Calculated properties

ZnBeSi2N4 (I-4), electrons by HSE06 with spin–orbit coupling => Seebeck coefficient at 300 K (doping 1e+18 per cm³) -386 μV/K, Seebeck coefficient at 300 K (doping 1e+19 per cm³) -197 μV/K, Seebeck coefficient at 300 K (doping 1e+20 per cm³) -59 μV/K
NaLiHg2F6 (R-3) by r²SCAN => electron mass (in the ab plane) 0.53 m_e, electron mass (along c) 0.60 m_e
In7PAs4Sb2 (R3m) by BEEF-vdW => volume 31.7 Å³ per atom
magnesium titanium oxide (Mg₆TiO₈) (No. 225), N_O, Wyckoff 24e, x = 0.23, y = 0, z = 0 by r2SCAN with HSE06 band edges => zero phonon line (electron capture at charge 0) 3.18 eV, relaxation energy (electron capture at charge 0) 1.12 eV, mean phonon energy (electron capture at charge 0) 75 meV, lower bound on the Huang Rhys factor (electron capture at charge 0) 14.8, emission peak if radiative (electron capture at charge 0) 2.06 eV